| compound | theory | work of separation per unit area [J/m^2] | shortest nearest-neighbour distance across the interface [angstrom] | interface dipole barrier [eV] |
|---|---|---|---|---|
| I4/mmm Li2CN2(101) on P-6m2 InSe(0001) | r2SCAN+rVV10 | 0.248 | 2.73 | -0.0518 |